Computed values

Y3Cu4Si2 in P-62m by r2SCAN => E_hull 81 meV per atom, cohesive energy per atom 4.63 eV per atom, N(EF) 0.48 per eV per atom, band value of the electronic specific heat coefficient 10.17 mJ/(mol K²), volumetric mass density 5.95 g/cm³
WC-type molybdenum monocarbide (MoC) by PBEsol+DMFT => electronic specific heat coefficient 1.042 mJ/(mol K²) [experiment: MoC (phase not stated): Sommerfeld coefficient 4.4 mJ/(mol K²) (nearly stoichiometric, composition closest to 1:1)]
SrZn2Bi2 in P-3m1 by r²SCAN+rVV10 => E_hull 57 meV per atom, cohesive energy per atom 2.49 eV per atom, N(EF) 0.05 per eV per atom, band value of the electronic specific heat coefficient 0.60 mJ/(mol K²), volumetric mass density 7.37 g/cm³, DFT+SOC formation energy -0.384 eV per atom
RuAl2 in I4/mmm, uniaxial [110] strain of -2.25% by PBEsol+DMFT => electronic specific heat coefficient 0.537 mJ/(mol K²)
Y5Ru4Pt in P4/mmm by r2SCAN => E_hull 19 meV per atom, cohesive energy per atom 5.66 eV per atom, N(EF) 0.49 per eV per atom, band value of the electronic specific heat coefficient 11.5 mJ/(mol K²), volumetric mass density 8.75 g/cm³, DFT+SOC formation energy -0.506 eV per atom
HfMoB2 in Amm2 by r2SCAN => E_hull 42 meV per atom, cohesive energy per atom 6.86 eV per atom, N(EF) 0.12 per eV per atom, band value of the electronic specific heat coefficient 1.16 mJ/(mol K²), volumetric mass density 10.78 g/cm³, DFT+SOC formation energy -0.770 eV per atom
MgHf6In in P4/mmm by r2SCAN => E_hull 51 meV per atom, cohesive energy per atom 5.33 eV per atom, N(EF) 0.89 per eV per atom, band value of the electronic specific heat coefficient 16.72 mJ/(mol K²), volumetric mass density 11.67 g/cm³, DFT+SOC formation energy -0.040 eV per atom
Sc15Si9C in P6_3mc by r2SCAN => E_hull 0.0 meV per atom, cohesive energy per atom 5.23 eV per atom, N(EF) 0.57 per eV per atom, band value of the electronic specific heat coefficient 33.5 mJ/(mol K²), volumetric mass density 3.29 g/cm³
TiIrCuZn in F-43m by r2SCAN => E_hull 80 meV per atom, cohesive energy per atom 4.75 eV per atom, N(EF) 0.60 per eV per atom, band value of the electronic specific heat coefficient 5.64 mJ/(mol K²), volumetric mass density 11.1 g/cm³, DFT+SOC formation energy -0.446 eV per atom
Ca5Sn4 in Pnma by r2SCAN => E_hull 29 meV per atom, cohesive energy per atom 3.33 eV per atom, N(EF) 0.81 per eV per atom, band value of the electronic specific heat coefficient 17.19 mJ/(mol K²), volumetric mass density 4.02 g/cm³, DFT+SOC formation energy -0.730 eV per atom
La2CoGaO6 in Pmma by r²SCAN+rVV10, harmonic, at constant volume => lattice specific heat at 298 K in the harmonic approximation (r2SCAN) 197 J/(mol K)
CaLaPdPt in F-43m by r2SCAN => E_hull 45 meV per atom, cohesive energy per atom 4.88 eV per atom, N(EF) 0.53 per eV per atom, band value of the electronic specific heat coefficient 5.00 mJ/(mol K²), volumetric mass density 8.71 g/cm³, DFT+SOC formation energy -0.900 eV per atom
amorphous Si68Nb27La5 oxide by r²SCAN+rVV10 (remark: a learned potential made the glass; the cells have voids) => phonon contribution to the entropy at 300 K 2.00 k_B per atom, ZPE 92.8 meV per atom
NiPtTe10 in C2/m, -1% isotropic strain within the (001) plane by PBEsol+DMFT => electronic specific heat coefficient 13.86 mJ/(mol K²)
MgLaNi2P2 in P-3m1, (11-20) surface, 7.9 Å film by PBEsol+DMFT => electronic specific heat coefficient 10.224 mJ/(mol K²)
Zr2NiCu3Al2 in P3m1 by r2SCAN => E_hull 14 meV per atom, cohesive energy per atom 4.82 eV per atom, N(EF) 0.35 per eV per atom, band value of the electronic specific heat coefficient 6.64 mJ/(mol K²), volumetric mass density 6.69 g/cm³